Simulation summary

PBEsol+DMFT at 600 K, paramagnetic run on O4SnV (I41md), double counting: following, bands: pbesol, kelvin: 600 finished: paramagnetic DFT+DMFT gap = 0.59 eV, maximum single-axis long-lived local moment of the paramagnetic phase from DMFT = 1.00 Bohr magnetons, largest single-axis instantaneous local moment from dynamical mean-field theory = 1.53 Bohr magnetons
r²SCAN run on Ir2MnTa (P4/mmm) finished: E_f = -0.60 eV per atom
r2SCAN+rVV10 run on NaH2AsO4·H2O (P21/m) finished: ⟨V_Bader⟩(Na) = 8.4 Å3, ⟨V_Bader⟩(H) = 1.6 Å3, ⟨V_Bader⟩(As) = 8.0 Å3, ⟨V_Bader⟩(O) = 17.5 Å3
r2SCAN+rVV10 shifted to the HSE06 gap run on HoRb4Se8Tm3 (R-3m) (remark: 4f levels left out) finished: calculated offset of the absorption onset above the band gap = 0.83 eV, direct optical absorption onset E_onset at 10 μm⁻¹ = 3.64 eV, absorption coefficient at 589 nm from direct transitions = 0.00 per μm, ideal solar cell efficiency for a 0.5 μm thick absorber with direct absorption only = 0.8 %